r2SCAN with HSE06's shift gives amorphous Hf71Al22Sc7 oxynitride with 25% N (remark: a learned potential made the glass) a calculated optical gap E_opt from Tauc extrapolation of 3.898 eV and an index of refraction at 633 nm of 2.199. DFT-r2SCAN gives hexagonal Ta₂Co₃Si in P6₃/mmc, #194 a current spin polarization P (majority minus minority) of -18 %, a lowest plasma frequency ω_p along any direction of 2.84 eV, a largest principal value of the plasma frequency tensor of 3.07 eV, a ρλ product of 13.7 10⁻¹⁶ Ω m², a (ρλ)_min (best transport axis) of 12.5 10⁻¹⁶ Ω m² and a ρ × λ (worst-case axis) of 14.4 10⁻¹⁶ Ω m².